Computed values

r2SCAN+rVV10 gives ZnBeTe2 (P-4m2) (at a temperature of 600 K) a median free path (heat carriers) of 52 nm, a median speed (heat carriers) of 2.1 km/s and a median lifetime (heat carriers) of 20 ps.
r2SCAN+U gives Sr3CoInO6 (R-3c) (at a temperature of 300 K) a median free path (heat carriers) of 42 nm, a median speed (heat carriers) of 3.2 km/s and a median lifetime (heat carriers) of 11 ps.
r2SCAN+U predicts that ilmenite-type NiMnO3 (at a temperature of 600 K) has a median free path (heat carriers) of 34 nm, a median speed (heat carriers) of 4.2 km/s and a median lifetime (heat carriers) of 7.4 ps.
r2SCAN gives Sr2CdUO6 (P2_1/c) (at a temperature of 300 K) a median free path (heat carriers) of 20 nm, a median speed (heat carriers) of 2.4 km/s and a median lifetime (heat carriers) of 8.0 ps.
r2SCAN+U predicts that ferrous dititanate (FeTi2O5) (C2/c) (at a temperature of 600 K) has a median free path (heat carriers) of 10 nm, a median speed (heat carriers) of 3.7 km/s and a median lifetime (heat carriers) of 2.2 ps.
r2SCAN gives NaLuSiO4 (Pnma) (at 600 K) a median free path (heat carriers) of 20 nm, a median speed (heat carriers) of 2.9 km/s and a median lifetime (heat carriers) of 6.5 ps.
r2SCAN+U gives In2MoSbO8 (Cmmm) (at a temperature of 600 K) a median free path (heat carriers) of 23 nm, a median speed (heat carriers) of 3.6 km/s and a median lifetime (heat carriers) of 5.9 ps.
r2SCAN gives cupric arsenate (Cu3(AsO4)2) (P-1) (at a temperature of 600 K) a median free path (heat carriers) of 12 nm, a median speed (heat carriers) of 2.7 km/s and a median lifetime (heat carriers) of 4.1 ps.
r2SCAN+rVV10 predicts that Ba5CaTe6 (C2/m) (at a temperature of 300 K) has a median free path (heat carriers) of 30 nm, a median speed (heat carriers) of 1.6 km/s and a median lifetime (heat carriers) of 16 ps.
r2SCAN predicts that boron subarsenide (B6As) (R-3m) (at a temperature of 300 K) has a median free path (heat carriers) of 550 nm, a median speed (heat carriers) of 6.2 km/s and a median lifetime (heat carriers) of 95 ps.
r2SCAN predicts that alpha-molybdenum digermanide (at a temperature of 300 K) has a median free path (heat carriers) of 47 nm, a median speed (heat carriers) of 3.4 km/s and a median lifetime (heat carriers) of 13 ps.
r2SCAN predicts that ordered CuIn0.5Ga0.5S2 (I-4) (at a temperature of 600 K) has a median free path (heat carriers) of 70 nm, a median speed (heat carriers) of 2.5 km/s and a median lifetime (heat carriers) of 26 ps.
r2SCAN+rVV10 gives Ba2ZnSnS5 (Cmc2_1) (at a temperature of 600 K) a median free path (heat carriers) of 15 nm, a median speed (heat carriers) of 2.0 km/s and a median lifetime (heat carriers) of 5.8 ps.
r2SCAN predicts that O3-NaRhO2 (R-3m) (at 300 K) has a median free path (heat carriers) of 72 nm, a median speed (heat carriers) of 3.8 km/s and a median lifetime (heat carriers) of 18 ps.
r2SCAN gives CaBi4O9 (P2/c) (at a temperature of 300 K) a median free path (heat carriers) of 19 nm, a median speed (heat carriers) of 2.1 km/s and a median lifetime (heat carriers) of 8.0 ps.
r2SCAN+rVV10 gives Sr2ZnBiSb (Cmc2_1) (at a temperature of 600 K) a median free path (heat carriers) of 8.2 nm, a median speed (heat carriers) of 1.5 km/s and a median lifetime (heat carriers) of 5.0 ps.